Electron carriers in Ga₄TiO₈ [#12] was studied in HSE06+SOC, where its highest power factor normalised by the relaxation time at room temperature equals 11 ×10¹⁰ W/(m K² s), its highest power factor normalised by the relaxation time at 600 K equals 18 ×10¹⁰ W/(m K² s) and its highest power factor normalised by the relaxation time at 900 K equals 21 ×10¹⁰ W/(m K² s).
Within HSE06, Hf2OsIn3 [P63/mmc] is found to have a DOS near E_F (about ±0.4 eV) of 0.508 states/eV per atom.
Within r2SCAN+U, Ca2CoZrO6 [P21/c] is found to have a mean phonon frequency ⟨ω⟩ for Ca atoms of 205 cm-1, a mean phonon frequency ⟨ω⟩ for Co atoms of 347 cm-1, a mean phonon frequency ⟨ω⟩ for Zr atoms of 228 cm-1 and a mean phonon frequency ⟨ω⟩ for O atoms of 413 cm-1.
CuPO4 [C2/c] was studied in r2SCAN, where its average Bader charge of Cu equals 1.43 e, its average Bader charge of P equals 3.86 e and its average Bader charge of O equals -1.32 e.
AcPO₄ [#14] was studied in r2SCAN, where its density of states effective mass for electrons equals 0.41 mₑ, its conduction band effective density of states N_c at room temperature equals 6.7e+18 cm⁻³, its spacing of the two lowest CBs equals 0.67 eV, its hole effective mass m_h* equals 4.5 mₑ, its effective hole mass for density of states calculations equals 4.7 mₑ and its effective density of states for holes at room temperature equals 2.5e+20 cm⁻³.
Within r2SCAN, Ba₆RhAu₂S [#146] is found to have an elastic stiffness C11 of 36.4 GPa, an elastic stiffness C12 of 20.1 GPa, an elastic stiffness C13 of 19.7 GPa, an elastic stiffness C33 of 36.7 GPa, an elastic stiffness C44 of 10.5 GPa and an elastic stiffness C14 of -0.8 GPa.
Within r2SCAN, a (100)-oriented surface of La₉AlSn₂ [#123] (outermost layer 6 La, subsurface La₃AlSn₂ and, on the other side, outermost layer La₃AlSn₂, subsurface 6 La) is found to have a γ_avg of 0.79 J m⁻² and a tensile surface stress averaged over both faces and all in-plane directions of 1.3 N/m.
Within r2SCAN, Ba₂Rh₃Ge [#166] is found to have a 400–700 nm absorption cross section per volume of a sphere in water in the small-particle limit of 18 μm²/μm³ and a 700–1350 nm absorption cross section per volume of a sphere in water in the small-particle limit of 5.0 μm²/μm³.
Within r2SCAN, Ti7Sn4 [R-3m] is found to have a 3d-projected electron count per Ti site in the occupied bands of 2.9, an E_F-referenced center of mass of the occupied Ti 3d partial DOS of -1.47 eV, a 5s-projected electron count per Sn site in the occupied bands of 1.4, an E_F-referenced center of mass of the occupied Sn 5s partial DOS of -8.00 eV, a 5p-projected electron count per Sn site in the occupied bands of 3.2 and an E_F-referenced center of mass of the occupied Sn 5p partial DOS of -2.94 eV.
Within r2SCAN, Sc₂RuAuC [#123] is found to have a magnitude of the Ru quadrupole coupling constant of 308 MHz, a highest pure quadrupole resonance frequency of ruthenium of 92.3 MHz, a principal component of the electric field gradient at the carbon site of -2.49 ×10²¹ V/m² and an electric field gradient asymmetry η at the carbon nucleus of 0.00.
Within r2SCAN, Cs₂Ce(PO₄)₂ [#164] is found to have a principal component of the electric field gradient at the cesium site of -2.34 ×10²¹ V/m², an electric field gradient asymmetry η at the cesium nucleus of 0.00, a magnitude of the Cs quadrupole coupling constant of 0.194 MHz, a highest pure quadrupole resonance frequency of cesium of 0.042 MHz, a principal component of the electric field gradient at the cerium site of 3.73 ×10²¹ V/m² and an electric field gradient asymmetry η at the cerium nucleus of 0.00.
NaGdCu₆O₈ [#200] was studied in r2SCAN shifted to the HSE06 gap, where its n(0) equals 2.60, its optical dielectric constant equals 6.76, its refractive index n (λ = 589 nm) equals 2.90, its photon energy hν at the 1 per micron onset of direct absorption equals 2.58 eV, its theoretical energy difference ΔE (absorption onset minus band gap) equals 0.26 eV and its photon energy hν at the 10 per micron onset of direct absorption equals 2.94 eV.
Li₅MnPt₆ [#71] (FM state) was studied in AM05, where its magnetic moment per atom equals 0.33 Bohr magnetons per atom.
GaTeCl [#58] (at a temperature of 300 K) was studied in r2SCAN+rVV10, where its κ-weighted median phonon group velocity for transport along the most conductive direction equals 1.4 km/s and its median lifetime of heat-carrying phonons along the direction of highest thermal conductivity equals 10 ps.
Within dielectric-dependent PBE0, amorphous Nd0.8Sc0.2O1.5 on GaN (remark: a learned potential made the glass; 4f levels left out) is found to have a theoretical band gap of the dielectric of 5.16 eV.
As measured, NiFe2O4 (Fd-3m) has an ordered moment of 2.22 μB (for Ni, octahedral site, neutron diffraction). As measured, NiFe2O4 (inverse spinel, Fd-3m) has an ordered moment of 4.73 μB (for Fe, octahedral B site, neutron diffraction). inverse spinel NiFe₂O₄ [#74] was studied in optB86b-vdW, where its spin moment at the Ni site equals 1.35 Bohr magnetons and its spin moment at the Fe site equals 3.49 Bohr magnetons.
Within HSE06, MgZn₅CdO₇ [#8] is found to have an E_form of -1.61 eV per atom.
Within r2SCAN, Li3SrMnN3 [R-3] (at 300 K) is found to have a 100 × F_cubic/F_harmonic at classical thermal displacements of 18, a four-phonon scattering as a percentage of all scattering of heat-carrying phonons of 5 and a Wigner coherence term as a percentage of total κ_L of 6.
Within r2SCAN, BaZn₂F₆ [#12] is found to have a density of states effective mass for electrons of 0.56 mₑ, a conduction band effective density of states N_c at room temperature of 1e+19 cm⁻³, a spacing of the two lowest CBs of 2.60 eV, a hole effective mass m_h* of 12 mₑ, an effective hole mass for density of states calculations of 17 mₑ and an effective density of states for holes at room temperature of 1.7e+21 cm⁻³.
Within r2SCAN+rVV10, a Pmmn Ag₃Sn (100)/R-3m RbTbSe₂ (10-14) stack is found to have a shortest nearest-neighbour distance across the interface of 2.73 Å and an interface dipole (ID) of 1.23 eV.
SnBi₃ [#59] was studied in r2SCAN+rVV10, where its density of states at the Fermi level with spin-orbit coupling equals 0.57 per eV per atom.
NaTaO₃/YScO₃, strained to SrTiO₃ (001) was studied in a dielectric-dependent hybrid+SOC, where its barrier height for holes going from NaTaO₃ to YScO₃ equals -0.290 eV, its theoretical E_g(NaTaO₃) equals 4.45 eV and its theoretical E_g(YScO₃) equals 6.84 eV.
Within HSE06, K_Ba in Ba₂ZnN₂ [#139] is found to have a trap level E_t − E_v (−/+) of 0.12 eV and a trap depth E_c − E_t (−/+) of 1.15 eV.
ZnCo₂Se₄ [#227] was studied in r2SCAN+SOC (remark: The undoped crystal's own electrons and holes change the coefficient by 10 μV/K or more up to 10¹⁸ per cm³ at 300 K, up to 10²⁰ at 600 K and up to 10²⁰ at 900 K, and the second set's often at heavier doping and lower temperature too. Those values, of which some even have their sign reversed, hang on the gap, and on giving electrons and holes the same relaxation time. r2SCAN usually makes a gap too narrow. HSE06 gives these bands a gap of 0.91 eV), where its intrinsic S at room temperature equals -272 uV/K, its intrinsic S at 600 K equals -159 uV/K and its intrinsic S at 900 K equals -124 uV/K.
The (11-20) surface of CaScCu2Ga2 [P-3m1] (8.6 Å film) was studied in PBEsol, where its DOS near E_F (about ±0.2 eV) equals 0.797 states/eV per atom.
RuAsSe [Pc] was studied in vdW-DF-cx, where its magnetic moment per atom equals 0.00 Bohr magnetons per atom.
Ta₀.₆₇Zn₀.₂₇Si₀.₀₆O₂.₀₆ glass was studied in r2SCAN+rVV10 (remark: a learned potential made the glass), where its volumetric mass density equals 7.013 g/cm³, its modulus of elasticity equals 90.257 GPa, its cation coordination number (mean) equals 5.274, its mean nearest-neighbour bond distance equals 1.961 Å and its formation energy per atom equals -2.772 eV per atom.
Within r2SCAN+rVV10, BaGeP [P21/m] is found to have a reflectance at 450 nm of 24 %, a reflectance at 550 nm of 31 %, a reflectance at 633 nm of 29 % and a reflectance at 650 nm of 29 %.
InOF [#59] was studied in r2SCAN+rVV10, where its 2p-projected electron count per F site in the occupied bands equals 5.5 and its occupied F 2p band center relative to the valence band maximum equals -3.64 eV.
Fe₆GaSb₃ [#123] was studied in r2SCAN (remark: the magnetic order is undecided), where its maximum local magnetic moment equals 3.02 Bohr magnetons, its μ_0M_s equals 0.00 T, its magnitude of the spin polarization at the Fermi level equals 0.00 % and its min(E_non-FM) − E_FM equals -1 meV per magnetic atom.
InAl2P2As [Cm] was studied in PBEsol, where its static dielectric constant ε_0 equals 12.0.
As measured, HgTe (F-43m) has a density of 8.17 g/cm³ and a cohesive energy of 1.6 eV per atom (298 K). HgTe [#164] was studied in r2SCAN+rVV10, where its ρ_calc equals 8.05 g/cm³, its ΔE vs. competing phases equals 97 meV atom⁻¹, its cohesive energy of the solid equals 1.69 eV per atom and its DOS at E_F equals 0.03 per eV per atom.